At the r²SCAN level, triclinic HfNb3PdIn [P1] shows a density of electronic states g(E) within roughly 0.4 eV on either side of the Fermi level of 0.762 states/eV per atom.

At the r2SCAN+rVV10 level, Pnnm NiSb2(010) on Pbca HfO2(011) shows a closest atomic contact across the interface of 2.09 Å and an interface dipole barrier of 0.85 eV.

At the HSE06 level, rhombohedral CdIn4P4Se [R3m] shows a calculated band gap of 1.2 eV.

At the r2SCAN+U level, orthorhombic U(PO4)Cl [Cmcm] shows a distance to the convex hull of 0.0 meV/atom and a mass per unit volume of 5.62 g/cm^3.